Crystal & Symmetry & Theory & Remark & Result \\
\hline
Ge$_3$Si$_4$C$_5$ & P3m1 & r2SCAN meta-GGA & - & unit cell volume (Z = 1) 151.8 Å³ \\
MgHgTe2 & P3m1 & GGA-PBE & - & unit cell volume 142.7 Å³; number of formula units Z 1; volume per atom 35.68 Å³ \\
TiOF & Pmmn & GGA-PBE & - & unit cell volume 78.90 Å³; number of formula units Z 2 \\
δ-TiH$_2$ & Fm$\bar{3}$m & rev-vdW-DF2 & - & unit cell volume 85.17 Å³; number of formula units Z 4; volume per atom 7.097 Å³ \\
Zr$_8$C$_4$O & P$\bar{4}$m2 & r2SCAN meta-GGA & - & unit cell volume (Z = 1) 206.0 Å³ \\
MnHf$_2$TaN$_5$ & Cmc2$_1$ & r2SCAN meta-GGA & - & unit cell volume 401.4 Å³; number of formula units Z 4; volume per atom 11.15 Å³ \\
ordered Ta$_{0.5}$Nb$_{0.5}$C & R$\bar{3}$m & GGA-PBEsol & - & unit cell volume (hexagonal axes, 12 atoms) 131.9 Å³ \\
TiBr$_2$I$_2$ & Cmmm & HSE06+D3 & - & unit cell volume (10 atoms) 337.8 Å³ \\
In$_4$Ga$_3$P$_7$ & R3m & PET-OMAD-S (machine-learned potential) & - & unit cell volume (hexagonal axes) 971.3 Å³; number of atoms in the cell 42 \\
Li$_6$TaSb$_{17}$O$_{48}$ & C2 & HSE06 hybrid DFT & - & unit cell volume 1603 Å³; number of atoms in the cell 144 \\
ScCuCoGa & F$\bar{4}$3m & HSE06 hybrid DFT & doubtful: a missing or small moment may come from starting with too little spin, or none & unit cell volume 222.0 Å³; number of formula units Z 4 \\
LiTaIrAl & F$\bar{4}$3m & HSE06 hybrid DFT & - & unit cell volume (16 atoms) 228.5 Å³ \\
VWO$_5$ & I4mm & PET-OMat-S (machine-learned potential) & - & unit cell volume (14 atoms) 245.3 Å³; volume per atom 17.52 Å³ \\
Sr4Ga6O12Te & I-43m & r2SCAN meta-GGA & - & unit cell volume 889.6 Å³; number of atoms in the cell 46 \\
double perovskite Ba$_2$LuIrO$_6$ & - & r2SCAN meta-GGA & - & unit cell volume (40 atoms) 568.8 Å³ \\
LiAg7Rh8S16 & Cm & r2SCANh & - & unit cell volume 1231 Å³; number of atoms in the cell 64 \\